1. NbV5C4 [P4/m]: PBEsol unit-cell volume (10 atoms) 95.88 Å³
2. Ge2S2SeSn [P3m1, no. 156]: PBEsol unit-cell volume 129.7 Å³, number of atoms in the cell 6
3. CrRu [Pm-3m, no. 221]: rSCAN unit-cell volume (Z = 1) 26.72 Å³
4. In3Yb [Pm-3m, no. 221]: r²SCAN0 unit-cell volume 99.12 Å³, number of atoms in the cell 4
5. tetragonal CaO3Ti: r2SCAN unit-cell volume (20 atoms) 223.6 Å³
6. spinel Cr2NiO4 [Fd-3m, no. 227]: BEEF-vdW unit-cell volume 591.9 Å³, number of atoms in the cell 56, volume per atom 10.57 Å³
7. LiSeO3F [C2/m]: HSE06+D3(BJ) unit-cell volume (Z = 4) 327.4 Å³
8. IrNi7Pt4 [P-3m1, no. 164]: r2SCAN unit-cell volume 154.2 Å³, number of formula units Z 1, volume per atom 12.85 Å³
9. FePt3Cd2 [P4/mmm]: PBEsol unit-cell volume 93.41 Å³, number of atoms in the cell 6, volume per atom 15.57 Å³
10. Cd4SeTe3 [P-43m, no. 215]: PET-OMat-S+D3(BJ) (machine-learned potential) unit-cell volume 265.2 Å³, number of formula units Z 1
11. K2NaNbSe4 [I-42m, no. 121]: PET-OMat-S+D3(BJ) (machine-learned potential) unit-cell volume 456.4 Å³, number of formula units Z 2
12. Cl3O3PSn [P-1, no. 2]: r2SCAN unit-cell volume (16 atoms) 343.7 Å³